Sn<sub>4</sub>SiTe<sub>6</sub> [Cc], 119Sn Mössbauer resonance by r²SCAN+rVV10 -> mean isomer shift δ with respect to CaSnO<sub>3</sub> or SnO<sub>2</sub> 3.41 mm/s
TlCs<sub>2</sub>P [Imm2] by r²SCAN+rVV10 -> energy separation ΔE to the next valence band 0.34 eV